Simulation summary

- potassium neptunium hafnium sulfide K3Np2HfS6 [C2/m]: r²SCAN+rVV10 Fermi-level DOS including spin-orbit effects 0.34 per eV per atom
- MnFe(PO4)2 [Pmc21]: HSE06 electronic part of the relative permittivity (εel) 3.59, refractive index n 1.89, birefringence 0.104, optical reflectivity at photon energies below Eg 0.096, αe 15.1 Å³ per formula unit
- kotoite (magnesium orthoborate), H_i center: r²SCAN with HSE06 band edges (-1/+1) CTL above the VBM 4.47 eV, (-1/+1) CTL below the CBM 2.79 eV
- strontium calcium sulfide SrCaS2 [P4/nmm], T = 300 K: r²SCAN+rVV10 100 × F_cubic/F_harmonic at classical thermal displacements 17, percentage share of four-phonon interactions in the scattering of heat-conducting phonons 9, Wigner coherence term as a percentage of total κL 1
- Ti8C5(01-12) (R-3m)/Au(100) (Fm-3m) junction: r²SCAN+rVV10 W_sep 2.74 J m⁻², shortest distance across the interface 2.37 Å, Φ(film) − Φ(substrate) -1.51 eV
- CdSe(0001)A (P63mc)/Bi2GeTe4(0001) (R-3m) junction: r²SCAN+rVV10 W_sep 0.349 J m⁻², shortest distance across the interface 3.20 Å, interface dipole potential 0.442 eV
- interface between Ni(001) and K-terminated KMgF3(001) (cubic perovskite type): r²SCAN+rVV10 (remark: this method failed a lab check: a work of adhesion's change between two substrates) W_sep 0.340 J m⁻², work of adhesion Wad (at most 2γ_metal) 0.335 J m⁻², angle of contact 152 deg
- ZrSi2O6 [C2/c], Nb_Zr center: HSE06 (0/+1) CTL above the VBM 3.80 eV, (0/+1) CTL below the CBM 2.98 eV, (-1/0) CTL above the VBM 5.44 eV, (-1/0) CTL below the CBM 1.34 eV, (-2/-1) CTL above the VBM 6.43 eV, (-2/-1) CTL below the CBM 0.36 eV
- strontium tungsten oxide Sr3W2O9 [C2/c], O_i center: HSE06 (remark: further charges may be stable) (-2/0) CTL above the VBM 2.08 eV, (-2/0) CTL below the CBM 2.22 eV
- sodium iron selenide Na3FeSe3 [P21/c]: r²SCAN shifted to the HSE06 gap calculated energy difference ΔE (absorption onset minus band gap) 0.01 eV, threshold energy for direct absorption of 10 per micrometer 2.51 eV, α_dir(589 nm) 0.00 per μm, ideal solar cell efficiency for a 0.5 μm thick absorber with direct absorption only 14.8 %
- plutonium pentafluoride [I4/m]: r²SCAN+rVV10 ω_max 622 1/cm, highest longitudinal-optic mode frequency at the Brillouin zone centre 621 1/cm, phonon band center 251 1/cm, Debye temp. (from avg. phonon frequency) 482 K, maximum phonon gap 170 1/cm, zero-point energy (ZPE) 46.7 meV per atom
- intermetallic Au7Rh [Fm-3m], in the unit cell of Ir7Rh: OFR2 calculated VBM–CBM gap 0.00 eV
- strontium zirconium titanium oxide Sr5ZrTi4O15 [R-3m]: r²SCAN shifted to the HSE06 gap refractive index in the long-wavelength limit 2.17, electronic part of the relative permittivity (εel) 4.70, n(589 nm) 2.24, birefringence Δn at long wavelengths 0.001, birefringence at 589 nm 0.000, Abbe value 21
- Mn2GaC MAX phase: r2SCAN calculated VBM–CBM gap 0.00 eV
- α-gold monoselenide: r²SCAN+rVV10 CIE 1976 lightness 69, a* 1, CIE 1976 b* coordinate 3, CIELAB chroma 3
- C8H6Br4 [P-1]: r²SCAN+rVV10 elastic constant C24 -0.1 GPa, elastic constant C25 -0.1 GPa, elastic constant C26 -2.0 GPa, elastic constant C34 0.0 GPa, elastic constant C35 -4.3 GPa, elastic constant C36 -3.9 GPa
- L12 CoNi3 [Pm-3m]: r2SCAN (remark: doubtful: the cell is unstable against strain in DFT) elastic constant C11 168.8 GPa, elastic constant C12 241.8 GPa, elastic constant C44 145.3 GPa
- zinc vanadium oxide ZnV3O8 [Iba2]: r²SCAN+U shifted to the HSE06 gap refractive index in the long-wavelength limit 2.17, electronic part of the relative permittivity (εel) 4.71, n(589 nm) 2.26, birefringence Δn at long wavelengths 0.086, birefringence at 589 nm 0.099, Abbe value 16
- intermetallic HfPd2 [I4/mmm]: WC (remark: without LO-TO splitting) ω_max(Γ) 190 1/cm
- barium platinum oxide Ba5Pt2O9 [P321], V_O center, Wyckoff position 6g (0.18, 0.49, 0.47): r²SCAN with HSE06 band edges (remark: further charges may be stable) no-phonon line energy for electron trapping by the defect in charge state +1 2.67 eV, lattice relaxation energy for electron capture by the +1 charge state 0.56 eV, avg. phonon energy (e⁻ capture at q = +1) 55 meV, Huang–Rhys factor (lower bound) for electron capture in the +1 charge state 10.1, classical barrier for nonradiative electron capture in the +1 charge state 1.99 eV, emission maximum assuming radiative electron capture by a center of charge +1 2.11 eV
- scandium tantalum nitride Sc4TaN5 [Immm]: r2SCAN magnetic moment per atom 0.00 μB/atom
- intermetallic RuCu5Zn6 [Immm]: r2SCAN n(Ru 4d) per atom summed over filled states 8.1, Ru 4d-band center vs. EF (occupied states) -2.05 eV, n(Cu 3d) per atom summed over filled states 9.8, Cu 3d-band center vs. EF (occupied states) -3.40 eV, n(Zn 3d) per atom summed over filled states 10, Zn 3d-band center vs. EF (occupied states) -7.62 eV
- NbN(100)–monolayer SnSe interface: r²SCAN+rVV10 with HSE06 band edges (remark: the sheet didn't stay whole; this method failed a lab check: a barrier's change between two contacts, against spectra) n-SBH 0.20 eV, p-SBH 1.345 eV
- SrTe3O8 [P42/m]: r2SCAN frequency ω of the strongest infrared-active mode 217 1/cm, intensity of the strongest IR band 2195 km/mol, infrared intensity sum 11877 km/mol, highest polar longitudinal optical phonon frequency 731 1/cm